Computed values

Compound	Symmetry	Method	Remark	Highest Γ-point phonon frequency [cm^-1]
CsKH$_2$I$_4$	No. 97	PET-MAD-S 1.6 (machine-learned potential)	without LO-TO splitting	839
CaAg2Ga3	P6/mmm	PET-OMAD-S (machine-learned potential)	without LO-TO splitting	226